Q: What does r2SCAN, harmonic, at constant volume give for NaEr4Ge4 in Pnma?
A: The constant-volume heat capacity at 298 K (r2SCAN, harmonic approximation) is 216.0 J/(mol K).

Task: estimate the r2SCAN, harmonic, at constant volume result for O1 Rh1 Y3 in Pnma.
Answer: constant-volume heat capacity at 298 K (r2SCAN, harmonic approximation) 117.0 J/(mol K)

Q: What does r2SCAN, harmonic, at constant volume give for MgZn4O5 in C2/m (element: O)?
A: The constant-volume heat capacity at 298 K (r2SCAN, harmonic approximation) is 207 J/(mol K).

Q: What does r2SCAN, harmonic, at constant volume give for Ni2 Ta3 in I4/mmm?
A: The constant-volume heat capacity at 298 K (r2SCAN, harmonic approximation) is 119.0 J/(mol K).

Q: What does r2SCAN, harmonic, at constant volume give for B1 Mo1 N1 Zr1 in Cmcm?
A: The constant-volume heat capacity at 298 K (r2SCAN, harmonic approximation) is 74.0 J/(mol K).

Q: What does r2SCAN, harmonic, at constant volume give for Be1 Hg3 S4 in I-42m?
A: The constant-volume heat capacity at 298 K (r2SCAN, harmonic approximation) is 179.2 J/(mol K).

Q: What does r2SCAN, harmonic, at constant volume give for Ca2Ti3O8 in C2/m?
A: The constant-volume heat capacity at 298 K (r2SCAN, harmonic approximation) is 244 J/(mol K).

Q: What does r2SCAN, harmonic, at constant volume give for C2 Hf2 Ta1 in C2/c?
A: The constant-volume heat capacity at 298 K (r2SCAN, harmonic approximation) is 98.0 J/(mol K).

Task: estimate the r2SCAN, harmonic, at constant volume result for silicon(IV) oxide (SiO2) in P61.
Answer: constant-volume heat capacity at 298 K (r2SCAN, harmonic approximation) 44.4 J/(mol K)
When SiO2 (α) is measured, the heat capacity is 44.43 J/(mol K) (298 K).

Q: What does r2SCAN+rVV10, harmonic, at constant volume give for La4 Te3 Zn1 in Pm-3m (element: Zn)?
A: The constant-volume heat capacity at 298 K (r2SCAN, harmonic approximation) is 195.2 J/(mol K).

Q: What does r2SCAN, harmonic, at constant volume give for NiAs-type titanium monosulphide (TiS)?
A: The constant-volume heat capacity at 298 K (r2SCAN, harmonic approximation) is 43.4 J/(mol K).
Experimentally, it has a heat capacity of 48.1 J/(mol K) (298.15 K).

Task: estimate the r2SCAN+rVV10, harmonic, at constant volume result for Ba1 Hg1 Se2 in Pmc21 (element: Hg).
Answer: constant-volume heat capacity at 298 K (r2SCAN, harmonic approximation) 97.2 J/(mol K)

Q: What does r2SCAN, harmonic, at constant volume give for Ca2BiF in P21/c?
A: The constant-volume heat capacity at 298 K (r2SCAN, harmonic approximation) is 93.2 J/(mol K).

Task: estimate the r2SCAN, harmonic, at constant volume result for TiV2C2 in R-3m (element: V).
Answer: constant-volume heat capacity at 298 K (r2SCAN, harmonic approximation) 87.5 J/(mol K)

Task: estimate the r2SCAN, harmonic, at constant volume result for normal spinel Mg2TiO4 in Fd-3m.
Answer: constant-volume heat capacity at 298 K (r2SCAN, harmonic approximation) 126.0 J/(mol K)
When Mg2TiO4 (Fd-3m) is measured, the heat capacity is 129 J/(mol K) (298 K).

Q: What does r2SCAN, harmonic, at constant volume give for N8 Pt2 Ti9 in R-3m?
A: The constant-volume heat capacity at 298 K (r2SCAN, harmonic approximation) is 361 J/(mol K).

Q: What does r2SCAN, harmonic, at constant volume give for Ca1 Mg1 in Pm-3m?
A: The constant-volume heat capacity at 298 K (r2SCAN, harmonic approximation) is 47.8 J/(mol K).

Task: estimate the r2SCAN+rVV10, harmonic, at constant volume result for Ba4 O10 Ti3 in Fmm2.
Answer: constant-volume heat capacity at 298 K (r2SCAN, harmonic approximation) 347 J/(mol K)

Q: What does r2SCAN, harmonic, at constant volume give for Ag2 Ba1 O2 in I41/amd?
A: The constant-volume heat capacity at 298 K (r2SCAN, harmonic approximation) is 112.0 J/(mol K).

Task: estimate the r2SCAN+rVV10, harmonic, at constant volume result for SnS in P213.
Answer: constant-volume heat capacity at 298 K (r2SCAN, harmonic approximation) 47.2 J/(mol K)
Experimentally, SnS (Pnma) has a heat capacity of 49.26 J/(mol K) (298 K).

Q: What does r2SCAN, harmonic, at constant volume give for Mn5Si3-type Zr5Si3 in P63/mcm?
A: The constant-volume heat capacity at 298 K (r2SCAN, harmonic approximation) is 180.8 J/(mol K).

Q: What does r2SCAN, harmonic, at constant volume give for Ba2 Cu3 Na1 S5 in C2/m?
A: The constant-volume heat capacity at 298 K (r2SCAN, harmonic approximation) is 258 J/(mol K).

Q: What does r2SCAN, harmonic, at constant volume give for C3 O2 Ti5 in C2/m?
A: The constant-volume heat capacity at 298 K (r2SCAN, harmonic approximation) is 183 J/(mol K).

Q: What does r2SCAN, harmonic, at constant volume give for B2 N2 Sc1 Ti2 in R-3m?
A: The constant-volume heat capacity at 298 K (r2SCAN, harmonic approximation) is 116.2 J/(mol K).